When GdY$_2$Mg$_3$ZnTl$_2$ (space group Amm2, #38) is calculated with r2SCAN, the ρλ product along the least favorable axis is 101 ×10⁻¹⁶ Ω m². We ran r2SCAN on CaCu$_2$GaGe (space group Imm2, #44) and found that its ρλ product along the least favorable axis is 14.8 ×10⁻¹⁶ Ω m².